{"compound": "SnZnS2", "system": "freestanding sheet, parallel-stacked bilayer, S on top of S", "method": "HSE06", "calculated E_g [eV]": 0.0}
{"compound": "PdSe1−xSx (x = 0.25)", "space_group": "P42/m", "system": "random solid solution", "method": "HSE06", "calculated E_g [eV]": 0.4}
{"compound": "Ho4CoCd", "space_group": "F-43m", "method": "r2SCAN", "C_abs/V of a small sphere in water (400–700 nm) [μm²/μm³]": 15, "C_abs/V of a small sphere in water (700–1350 nm) [μm²/μm³]": 5.1}
{"compound": "La2Ir3Al9", "space_group": "Cmcm", "method": "r2SCAN", "volume per atom [A^3/atom]": 17}
{"compound": "LiZnSiPN4", "space_group": "I-4", "system": "(103) surface", "method": "r2SCAN", "remark": "may be polar", "surface energy per unit area [J m-2]": 2.5}
{"compound": "MoN", "space_group": "P63/mmc", "system": "uniaxial strain ∥ [0001]: -0.5%", "method": "PBEsol", "minimum optical phonon frequency ω_min at the Γ point (imaginary modes negative) [1/cm]": 117.4}
{"compound": "BaYMg2", "space_group": "P4/mmm", "method": "r2SCAN", "Y magnetic moment [μB]": 0.14}
{"compound": "Ni6BSn2", "space_group": "Fm-3m", "system": "(111) surface, 8.7 Å film", "method": "r2SCAN+rVV10", "electronic DOS in a window of about ±0.2 eV centered on the Fermi energy [states/eV per atom]": 0.598}
{"compound": "Ca2Pd4Sn3Ge", "space_group": "P-4m2", "method": "r2SCAN", "bulk modulus B_0 [GPa]": 86}
{"compound": "SbSBr", "space_group": "P3m1", "method": "r2SCAN", "median photon energy hν for optical transitions [eV]": 4.231}
{"compound": "In3BAl2Sb6", "space_group": "Pmm2", "method": "SevenNet-0 (machine-learned potential)", "volume per atom [A^3/atom]": 31}
{"compound": "Fr2KAmCl6", "space_group": "Fm-3m", "method": "r2SCAN+rVV10 shifted to the HSE06 gap", "lowest photon energy with direct absorption coefficient α_dir ≥ 10 μm⁻¹ [eV]": 6.47, "coefficient of direct absorption for 589 nm light [per μm]": 0.00, "theoretical maximum power conversion efficiency of a 0.5 μm thick solar cell from direct absorption [%]": 0.7}
{"compound": "SrIn4Se7", "space_group": "Pmn21", "method": "r2SCAN+rVV10", "mean Bader basin volume V_Bader of Sr [Å^3]": 24.3, "mean Bader basin volume V_Bader of In [Å^3]": 20.3, "mean Bader basin volume V_Bader of Se [Å^3]": 36.7}
{"compound": "CsRbCu4As2", "space_group": "Pmm2", "method": "WC", "electronic DOS in a window of about ±0.2 eV centered on the Fermi energy [states/eV per atom]": 0.125}
{"compound": "CaFe3(CO3)4", "space_group": "R3", "method": "r2SCAN+U shifted to the HSE06 gap", "long-wavelength refractive index": 1.75, "optical permittivity ε_opt": 3.07, "real refractive index (589 nm)": 1.78, "birefringence in the long-wavelength limit": 0.206, "double refraction for 589 nm light": 0.221, "ν_d": 41}
{"compound": "K4AuCl3", "space_group": "Pm-3m", "system": "Se substituting for Cl, 1 in 12", "method": "r2SCAN+D4", "total spin moment per cell [μB]": 1, "largest local magnetic moment (spin contribution) [μB]": 0.753}